AM05 run on hexagonal C2GeSnV4 (space group P-6m2, no. 187) (remark: doubtful: the average over energy may be far from the value at the Fermi level itself, and can even change the other way) finished: density of states within about 0.2 eV of the Fermi level = 0.700 states/eV per atom
r2SCAN+DMFT at 600 K run on rhombohedral N2ScTi (space group R-3m, no. 166) finished: magnetic ions' share of the states at the poorer edge of the gap by DMFT, taken as 0 if there is no gap or a wide band sets it = 0.00 %
DFT-r2SCAN run on orthorhombic As2AuSm (space group Pnma, no. 62) finished: nearest neighbours (As–As) = 2.58 Å, nearest neighbours (Au–As) = 2.70 Å, nearest neighbours (Sm–As) = 2.97 Å
DFT-r2SCAN run on trigonal Np2O2S (space group P-3m1, no. 164) finished: energy above hull = 0.0 meV/atom, cohesive energy = 6.62 eV/atom, density = 9.79 g/cm³, formation energy with spin-orbit coupling = -3.079 eV/atom
DFT-HSE06 run on triclinic Hf3O8Zr (space group P1, no. 1), Nb substituting for Zr finished: transition level above valence band (+1/0) = 3.59 eV, transition level below conduction band (+1/0) = 2.19 eV, transition level above valence band (0/-1) = 4.20 eV, transition level below conduction band (0/-1) = 1.59 eV
DFT-r2SCAN run on CdW on amorphous Al2O3 (remark: a learned potential made the glass; this method failed a lab check: effective work function on HfO₂) finished: effective work function = 3.93 eV
DFT-HSE06 run on monoclinic Ca2NiO6W (space group P2_1/c, no. 14) finished: electronic permittivity = 4.40, refractive index = 2.10, birefringence = 0.022, reflectance below the gap = 0.125, electronic polarisability = 14.6 Å³ per formula unit
DFT-r2SCAN run on (100) monoclinic HgMg2Sb4Zn surface (space group P2_1, no. 4) finished: surface energy = 0.41 J/m2
DFT-r2SCAN run on (001) orthorhombic Hf3In2Zr3 surface (space group Pmmm, no. 47), outermost layer ZrIn, subsurface 2 Hf finished: work function = 3.68 eV
DFT-r2SCAN run on rhombohedral Ba8Bi10O27 (space group R-3, no. 148) finished: electrons per atom (filled shells, Ba 5p) = 5.9, band centre from the Fermi level (filled shells, Ba 5p) = -12.58 eV, electrons per atom (filled shells, Bi 6s) = 1.5, band centre from the Fermi level (filled shells, Bi 6s) = -9.32 eV, electrons per atom (filled shells, Bi 6p) = 1.2, band centre from the Fermi level (filled shells, Bi 6p) = -5.01 eV
r2SCAN+rVV10 and r2SCAN run on rhombohedral InSeTeY (space group R3m, no. 160) finished: largest longitudinal e = 0.98 C/m², largest longitudinal d = 17.1 pC/N, largest shear d = 26.5 pC/N, size of hydrostatic d = 30.2 pC/N, largest longitudinal g = 71.8 mV m/N, largest thickness coupling k2 = 7.2 %
r2SCAN+U run on orthorhombic MnO4Sn (space group Cmmm, no. 65) finished: energy above hull = 57 meV/atom, density = 6.15 g/cm³, formation energy with spin-orbit coupling = -1.848 eV/atom